{"formula": "Na2FeAtO6", "sg": "P21/c", "xc": "r2SCAN+U", "nearest-neighbour bond length d(Fe–O) [Å]": 1.99, "nearest-neighbour bond length d(At–O) [Å]": 2.00, "nearest-neighbour bond length d(Na–O) [Å]": 2.32}
{"formula": "CsRaP", "sg": "No. 62", "xc": "r2SCAN+rVV10", "nearest-neighbour bond length d(Ra–P) [Å]": 3.27, "nearest-neighbour bond length d(Cs–P) [Å]": 3.62}